Simulation summary

Q: What does r2SCAN+rVV10 give for CuScSb₂S₅ in Cmc2₁, orthorhombic?
A: The 3p orbital population per S atom (occupied states) is 4.7 and the barycentre of the filled part of the S 3p band referenced to the valence band edge E_v is -3.30 eV.

Q: What does r²SCAN give for the oxygen 1s core state in KAs₄O₆Br in P6/mmm, hexagonal (reference: IrO2, in space group 136)?
A: The VBM-referenced binding energy (BE) is 530.01 eV, the core-level shift is 0.01 eV, the initial-state contribution to the core-level shift is -1.62 eV and the core-hole screening contribution to the binding energy shift is 1.62 eV.

Task: estimate the r²SCAN result for Sc6Ir5 in Immm.
Answer: incompressibility 149 GPa

Q: What does r²SCAN give for ZrGa₃Al₂ in Cmmm, orthorhombic?
A: The reflectance dip wavelength is 570 nm and the R_min at the reflectivity dip is 59 %.

Task: estimate the PBEsol result for BiMoN3 in Cmcm (remark: doubtful: the gap is so narrow that the bands may be crossed or inverted).
Answer: calculated minimum vertical band gap 0.993 eV

Q: What does r²SCAN give for Ba₄Zn₅Al in I4mm, tetragonal?
A: The absolute value of the nuclear quadrupole coupling constant of aluminum is 3.26 MHz and the highest ν_NQR(Al) is 0.977 MHz.

As measured, AgGaSe2 (I-42d) has a formation enthalpy of -239.4 kJ/mol (298 K, EMF).
Q: What does rVV10 give for chalcopyrite AgGaSe₂?
A: The heat of formation is -0.4 eV per atom.

Task: estimate the r2SCAN+SOC result for CB electrons in LiYbSb in Pnma, orthorhombic (remark: The undoped crystal's own electrons and holes change the coefficient by 10 μV/K or more up to 10²¹ per cm³ at 300 K, up to 10²¹ at 600 K and up to 10²¹ at 900 K, and the second set's often at heavier doping and lower temperature too. Those values hang on the overlap, and on giving electrons and holes the same relaxation time. r2SCAN can close a real gap).
Answer: Seebeck coefficient at 300 K and a carrier concentration of 1e+18 cm⁻³ -76 μV/K, Seebeck coefficient at 300 K and a carrier concentration of 1e+19 cm⁻³ -76 μV/K, Seebeck coefficient at 300 K and a carrier concentration of 1e+20 cm⁻³ -75 μV/K and Seebeck coefficient at 300 K and a carrier concentration of 1e+21 cm⁻³ -54 μV/K

Task: estimate the r²SCAN result for CaSc4Pd5 in P4/mmm.
Answer: interband ε_2 at 0.5 eV 74, interband ε_2 at 0.75 eV 36, interband ε_2 at 1 eV 24, interband ε_2 at 1.25 eV 15, interband ε_2 at 1.5 eV 8.6 and interband ε_2 at 2 eV 4.9

Q: What does HSE06 give for Ag₂Mg₂SeO₆ in C2/m, monoclinic?
A: The calculated bandgap energy is 2.4 eV.

Task: estimate the r2SCAN+SOC result for Li₂CaSiS₄ in I4̄2m, tetragonal.
Answer: valence-band spin splitting Δ_v 0.00 meV and spin splitting of the conduction band 0.00 meV

Task: estimate the r²SCAN result for Ba4Ir3TaO12 in R-3m.
Answer: distance to the convex hull 0.0 meV/atom, cohesive energy E_c 5.86 eV per atom, crystal density 9.01 g/cm^3 and formation energy with SOC -2.290 eV per atom

Task: estimate the r2SCAN+rVV10 result for AuPS2 in Cm.
Answer: hole eff. mass (b direction) 0.41 m0, hole effective mass at 11° from the a axis 1.1 m0 and effective hole mass along a direction tilted 11° from the normal to the a–b plane 7.0 m0

Q: What does r²SCAN give for Ag₃Sb in Pmmn, orthorhombic?
A: The incompressibility is 84 GPa.

Q: What does r²SCAN give for Sr3MgIr2O9 in P-3m1?
A: The 5d orbital population per Ir atom (occupied states) is 6.3, the DOS-weighted average of E − E_F over occupied Ir 5d states is -4.97 eV, the 2p orbital population per O atom (occupied states) is 5.1 and the DOS-weighted average of E − E_F over occupied O 2p states is -3.90 eV.

Q: What does LDA give for the (112̄0) face of CaYSeS in R3m, rhombohedral (thickness t = 4.0 Å) (remark: doubtful: it includes the strain energy of another functional's geometry)?
A: The γ_surf is 1.1 J/m^2.

Task: estimate the r2SCAN+U result for Ca₂VO₄ in Pbam, orthorhombic.
Answer: calculated logarithmic volume derivative of the minimum direct bandgap 0.33 eV, normalized volume derivative of the magnetic moment, (V/M)(dM/dV) 0.20 and bulk modulus of elasticity 144 GPa

Task: estimate the HISS result for SbCl₅ in P2₁/c, monoclinic (at p = 3 GPa).
Answer: calculated bandgap energy 3.5 eV

Q: What does r²SCAN give for KLiMgO₂ in C2/m, monoclinic?
A: The average QTAIM charge of K is 0.80 e, the average QTAIM charge of Li is 0.87 e, the average QTAIM charge of Mg is 1.70 e and the average QTAIM charge of O is -1.69 e.

Q: What does r²SCAN give for Pt8GaAl2 in Immm?
A: The volume per atom is 15 Å³/atom.

Task: estimate the r2SCAN+U+rVV10 result for Fe(NH₃)₂C₂O₄ in C2/c, monoclinic.
Answer: bandgap pressure coefficient α_P -110 meV/GPa, calculated V(dE_g/dV) 2.47 eV, calculated logarithmic volume derivative of the minimum direct bandgap 2.56 eV, normalized volume derivative of the magnetic moment, (V/M)(dM/dV) -0.04 and bulk modulus of elasticity 22.4 GPa

Task: estimate the PBEsol+DMFT result for LaFeGe3 in I4mm (-1.5% biaxial strain in the (001) plane).
Answer: largest screened d-shell local moment in the paramagnetic phase 0.233 μB, largest instantaneous d-shell moment m_inst 1.709 μB and effective mass enhancement 1.254

Q: What does r²SCAN give for Hf₆ZnSn₂ in P6̄2m, hexagonal?
A: The zinc electric field gradient (V_zz) is -3.02 ×10²¹ V/m², the Zn quadrupolar asymmetry parameter η_Q is 0.00, the absolute value of the nuclear quadrupole coupling constant of zinc is 8.90 MHz, the highest ν_NQR(Zn) is 2.67 MHz, the tin electric field gradient (V_zz) is 8.20 ×10²¹ V/m² and the Sn quadrupolar asymmetry parameter η_Q is 0.00.

Q: What does r²SCAN give for MgCo₃Ru₃P₄ in P6̄m2, hexagonal?
A: The incompressibility is 208 GPa.

Q: What does r²SCAN give for La₃Co₂B₂N₃ in I4/mmm, tetragonal?
A: The color coordinate L* is 70, the a* is 1, the CIELAB b* is 6 and the CIELAB chroma is 6.

Q: What does PBEsol give for the (010) face of AuAl in Pnma, orthorhombic (thickness t = 8.8 Å)?
A: The γ_surf is 1.3 J/m^2.

Task: estimate the r2SCAN with HSE06 band edges result for La_Ba in Ba₂SrWO₆ in R3̄, rhombohedral (remark: further charges may be stable).
Answer: (+/0) charge transition level above the VBM 3.83 eV and (+/0) charge transition level below the CBM 0.60 eV

Task: estimate the r²SCAN result for the (103) surface of LuMnCoSi2 in P4/nmm.
Answer: γ_surf 1.8 J/m^2

Q: What does r²SCAN give for Ag2PO4 in Fddd (remark: doubtful: it relaxed to a cell whose proportions differ from the given one's by over 8%; without LO-TO splitting)?
A: The highest-frequency Γ mode without LO–TO splitting is 974 1/cm.

Q: What does r²SCAN give for LiSr2Fe2N3 in C2/c?
A: The absolute value of the nuclear quadrupole coupling constant of strontium is 40.0 MHz, the highest ν_NQR(Sr) is 6.43 MHz, the iron electric field gradient (V_zz) is 10.1 ×10²¹ V/m² and the Fe quadrupolar asymmetry parameter η_Q is 0.67.

Q: What does r²SCAN give for NbRu₂Pt in P4/mmm, tetragonal (strained +1.12% in shear between [100] and [001])?
A: The DOS near E_F (about ±0.2 eV) is 0.702 states/eV per atom, the average v_F is 4.905 10⁵ m/s, the strain-induced change in total energy is 1.276 meV/atom and the shear stress is 2.478 GPa.

Q: What does r²SCAN give for ordered Zr₀.₅Ti₀.₅Pt₃ in P6₃/mmc, hexagonal?
A: The plasma frequency is 1.79 eV, the rms electron group velocity at E_F is 3.85 ×10⁵ m/s, the product of resistivity and mean free path is 75.0 ×10⁻¹⁶ Ω m², the lowest plasma frequency ω_p is 1.37 eV, the maximum plasma energy ħω_p is 2.42 eV and the figure of merit ρλ along the optimal transport axis is 38.7 ×10⁻¹⁶ Ω m².